Formula	Symmetry	Theory	Field gradient Vzz (O) [×10²¹ V/m²]	Field gradient's asymmetry (O)	Quadrupole coupling size (O) [MHz]	Highest NQR line (O) [MHz]
orthorhombic La<sub>4</sub>ON<sub>3</sub>	Cmmm, orthorhombic	r2SCAN	-0.51	0.57	0.314	0.089